{"compound": "K15N16HO16F32", "space_group": "#8", "method": "r2SCANh", "conventional cell volume [Å³]": 2490, "number of formula units Z": 2}
{"compound": "Sc4CuSeS2", "space_group": "#10", "method": "TM", "conventional cell volume (8 atoms) [Å³]": 146.7, "volume per atom [Å³]": 18.33}
{"compound": "LaIrAs2", "space_group": "#62", "method": "r2SCAN", "conventional cell volume [Å³]": 343.4, "number of formula units Z": 4, "volume per atom [Å³]": 21.46}
{"compound": "CaLa2Ir", "space_group": "R-3m", "method": "HSE06", "conventional cell volume (hexagonal axes, 12 atoms) [Å³]": 461.8}
{"compound": "CuHgSi3As5", "space_group": "#1", "method": "r2SCAN", "conventional cell volume (Z = 1) [Å³]": 218.8}
{"compound": "BiSbTe3", "space_group": "#160", "method": "PET-OMAD-S+D3(BJ) (machine-learned potential)", "conventional cell volume (hexagonal axes) [Å³]": 458.3, "number of formula units Z": 3}
{"compound": "BaSrCa2Sb2O", "space_group": "#107", "method": "PBEsol0", "conventional cell volume (14 atoms) [Å³]": 395.8}
{"compound": "BaO", "space_group": "#176", "method": "PBEsol", "conventional cell volume [Å³]": 371.1, "number of formula units Z": 6, "volume per atom [Å³]": 30.93}
{"compound": "MgIn2Ga2O7", "space_group": "#186", "method": "r2SCAN", "conventional cell volume [Å³]": 277.7, "number of formula units Z": 2}
{"compound": "ordered SrSe0.25S0.75", "space_group": "#221", "method": "PBE", "conventional cell volume (8 atoms) [Å³]": 229.8}
{"compound": "Na3As-type Na3P", "method": "HSE06", "conventional cell volume (Z = 2) [Å³]": 184.6, "volume per atom [Å³]": 23.08}
{"compound": "Sn3GeO8", "space_group": "Immm", "method": "rigid-ion Morse (force field)", "conventional cell volume [Å³]": 271.4, "number of formula units Z": 2}
{"compound": "Co5GaAs", "space_group": "#123", "method": "PET-OMat-S (machine-learned potential)", "conventional cell volume [Å³]": 85.57, "number of atoms in the cell": 7, "volume per atom [Å³]": 12.22}
{"compound": "rock-salt RbBr", "space_group": "Fm-3m", "method": "PBEsol", "conventional cell volume (Z = 4) [Å³]": 321.1, "volume per atom [Å³]": 40.13}
{"compound": "ScGa2In3N6", "space_group": "Cm", "method": "PET-MAD-S 1.6 (machine-learned potential)", "conventional cell volume [Å³]": 334.0, "number of formula units Z": 2}
{"compound": "NaHf2N3", "space_group": "#164", "method": "PET-OMAD-S (machine-learned potential)", "conventional cell volume (6 atoms) [Å³]": 74.48}